CaPtGe (space group Pnma) was studied in PBE, where its unit-cell volume (Z = 4) equals 240.8 Å³.

GeS<sub>8</sub>SiSn<sub>2</sub> (space group C2) was studied in PET-OMat-S (machine-learned potential), where its unit-cell volume equals 647.9 Å³ and its number of formula units Z equals 2.

Within PET-OMat-S (machine-learned potential), BaLaO<sub>6</sub>Sn<sub>2</sub> (space group P4/mmm) is found to have a unit-cell volume of 150.8 Å³ and a number of formula units Z of 1.

GeN<sub>2</sub>Zr (space group P4/mmm) was studied in PBEsol, where its unit-cell volume (Z = 1) equals 47.27 Å³ and its volume per atom equals 11.82 Å³.

CuFeSe<sub>2</sub> (space group P-42m) was studied in PBEsol, where its unit-cell volume equals 152.2 Å³ and its number of formula units Z equals 2.

Within r²SCAN, alpha-CsI<sub>3</sub>Pb is found to have a unit-cell volume (Z = 1) of 256.0 Å³.

Within r²SCAN, Br<sub>3</sub>HgK (space group P2<sub>1</sub>3) is found to have a unit-cell volume (20 atoms) of 827.0 Å³.

Within r²SCAN, TiWAlC (space group P-6m2) is found to have a unit-cell volume of 106.8 Å³ and a number of atoms in the cell of 8.

Within HISS, Ga<sub>2</sub>GeIn<sub>2</sub>SnTe<sub>6</sub> (space group Amm2) is found to have a unit-cell volume of 686.8 Å³ and a number of formula units Z of 2.

AsCdNa (space group P4/nmm) was studied in r²SCAN, where its unit-cell volume (Z = 2) equals 141.5 Å³.

Li2AlGaS3Se (space group P1) was studied in r2SCAN+D3(BJ)-ATM, where its unit-cell volume equals 162.8 Å³ and its number of formula units Z equals 1.

Al<sub>2</sub>Na<sub>2</sub>STe<sub>3</sub> (space group P1) was studied in r2SCAN+rVV10, where its unit-cell volume (8 atoms) equals 231.9 Å³ and its volume per atom equals 28.99 Å³.

Hf<sub>2</sub>N<sub>3</sub>V<sub>2</sub> (space group R3m) was studied in LDA, where its unit-cell volume (hexagonal axes, 21 atoms) equals 228.6 Å³.

B<sub>3</sub>Ba<sub>5</sub>FO<sub>9</sub> (space group Pnma) was studied in MS2, where its unit-cell volume equals 1161 Å³ and its number of formula units Z equals 4.

LaO<sub>6</sub>Sc<sub>3</sub> (space group R-3) was studied in r²SCAN, where its unit-cell volume (hexagonal axes) equals 419.0 Å³, its number of formula units Z equals 3 and its volume per atom equals 13.97 Å³.

CsAsF6 (space group P3m1) was studied in PBE0, where its unit-cell volume equals 173.8 Å³ and its number of atoms in the cell equals 8.

α-TeO2 (space group P41212) was studied in optB86b-vdW, where its unit-cell volume (12 atoms) equals 176.2 Å³.

Within PBEsol, Au<sub>3</sub>Ba<sub>2</sub>In<sub>9</sub>Sr (space group Fmm2) is found to have a unit-cell volume (Z = 4) of 1597 Å³ and a volume per atom of 26.61 Å³.

Within r2SCAN+rVV10, KLiNp<sub>2</sub>Te<sub>4</sub> (space group Cmcm) is found to have a unit-cell volume of 1079 Å³ and a number of formula units Z of 4.

Cd<sub>4</sub>SeTe<sub>3</sub> (space group Cmmm) was studied in HSE06, where its unit-cell volume equals 428.5 Å³ and its number of formula units Z equals 2.

Within LDA, Al<sub>2</sub>As<sub>3</sub>B (space group Imm2) is found to have a unit-cell volume of 228.9 Å³, a number of formula units Z of 2 and a volume per atom of 19.08 Å³.

Within vdW-DF, As<sub>4</sub>Ga<sub>3</sub>In<sub>3</sub>Sb<sub>2</sub> (space group Pm) is found to have a unit-cell volume of 372.1 Å³ and a number of formula units Z of 1.

Al<sub>5</sub>LaMn<sub>2</sub> (space group I4/mmm) was studied in PBEsol, where its unit-cell volume equals 270.0 Å³ and its number of atoms in the cell equals 16.

HfTiO4 (space group P-4m2) was studied in r²SCAN, where its unit-cell volume equals 62.36 Å³, its number of atoms in the cell equals 6 and its volume per atom equals 10.39 Å³.

Within PBEsol, O<sub>5</sub>Ta<sub>2</sub> (space group Pmm2) is found to have a unit-cell volume (Z = 2) of 173.5 Å³.

CdHg<sub>4</sub>Se<sub>3</sub>Te<sub>2</sub> (space group Cm) was studied in PBEsol, where its unit-cell volume equals 618.0 Å³ and its number of formula units Z equals 2.

In<sub>3</sub>S<sub>4</sub>Tl (space group I-42m) was studied in PBEsol, where its unit-cell volume (Z = 2) equals 390.2 Å³.

NaS (space group P-6m2) was studied in rSCAN, where its unit-cell volume equals 89.22 Å³ and its number of atoms in the cell equals 4.

Within r²SCAN, Heusler MnRu<sub>2</sub>Sn is found to have a unit-cell volume (16 atoms) of 239.0 Å³.

Within r²SCAN, LaMoN<sub>3</sub> (space group C2/c) is found to have a unit-cell volume of 653.6 Å³ and a number of formula units Z of 8.

Within r²SCAN, Ca<sub>6</sub>NPt<sub>2</sub> (space group C2/m) is found to have a unit-cell volume (18 atoms) of 458.5 Å³.

HgIPo (space group C2/m) was studied in r2SCAN+rVV10, where its unit-cell volume equals 460.8 Å³, its number of formula units Z equals 4 and its volume per atom equals 38.40 Å³.